According to HSE, In2Ga2NSb3 (R-3m) has a unit cell volume (hexagonal axes, Z = 3) of 518.7 Å³.
At the r²SCAN level, Heusler Ni2ZrAl shows a unit cell volume of 225.1 Å³ and a number of formula units Z of 4.
According to GGA-PBEsol, LaAgAuGa2 (P4/nmm) has a unit cell volume of 204.3 Å³, a number of formula units Z of 2 and a volume per atom of 20.43 Å³.
According to SevenNet-l3i5 (machine-learned potential), Hf2PdH2 (I4/mmm) has a unit cell volume (Z = 2) of 126.6 Å³.
According to r2SCAN+rVV10, ScNbI7 (C2/m) has a unit cell volume of 1315 Å³ and a number of atoms in the cell of 36.
According to PET-OMat-S (machine-learned potential), L11 NiCu has a unit cell volume (hexagonal axes) of 66.99 Å³ and a number of formula units Z of 3.
At the r²SCAN level, Hg4Zn4Se7Te (P3m1) shows a unit cell volume of 428.1 Å³ and a number of formula units Z of 1.
According to HISS, Mg2La2Li2Si3Ge (C2) has a unit cell volume (20 atoms) of 414.7 Å³.
According to MACE-MPA-0 (machine-learned potential), HfTa3C2P2 (P3m1) has a unit cell volume of 110.6 Å³ and a number of formula units Z of 1.
At the HSE level, FeCu2Sn4 (I4/mmm) shows a unit cell volume of 263.1 Å³ and a number of formula units Z of 2.
According to r²SCAN, Cs3TaO2S2 (Imm2) has a unit cell volume of 567.0 Å³, a number of atoms in the cell of 16 and a volume per atom of 35.44 Å³.
At the r²SCAN level, ScZrNi4Al2 (P-6m2) shows a unit cell volume of 115.3 Å³ and a number of atoms in the cell of 8.